crystal & space group & theory & mean density of states in a window of roughly ±0.2 eV centred on EF [states/eV per atom] & average Fermi velocity [10⁵ m/s] \\
\hline
GaPdSc & P6̄m2, no. 187 & HSE12 & 0.390 & 6.385 \\